First-principles data

PBEsol run on Ba₂O₅W (space group Pnma), Ag-on-W substitution, on 1 of 4 sublattice sites finished: substitution energy = 12.15 eV
r²SCAN run on AlPdSi (110) (space group F4̄3m) finished: E_surf = 1.41 J/m2
r2SCAN+rVV10 run on C₁₆H₁₀FNOS (space group P1̄) finished: elastic constant C44 = 6.5 GPa, elastic constant C55 = 4.3 GPa, elastic constant C66 = 4.8 GPa, elastic constant C14 = 0.9 GPa, elastic constant C15 = 3.0 GPa, elastic constant C16 = -2.8 GPa
r2SCAN+rVV10 run on Ac4N2Te2S (space group C2/m) finished: Vzz(N) = -1.61 ×10²¹ V/m², EFG asymmetry parameter η at the N site = 0.64, absolute value of eQV_zz/h at the nitrogen nucleus = 0.798 MHz, highest nuclear quadrupole resonance frequency of nitrogen = 0.727 MHz, Vzz(Te) = -2.12 ×10²¹ V/m², EFG asymmetry parameter η at the Te site = 0.55
r2SCAN+rVV10 run on MgNi₂O₆Sb (space group R3) finished: bulk modulus B0 = 186 GPa
r²SCAN run on Ca₆PtRhSr₂ (space group Fm3̄m) finished: Vzz(Pt) = 0.00 ×10²¹ V/m²
HSE06 run on Ag₃LaS₃ (space group R3̄) finished: theoretical energy gap = 2.25 eV
r2SCAN+rVV10 run on C₁₄H₂₀N₂NaO₂P (space group Cc) finished: average electron effective mass = 3.20 m_0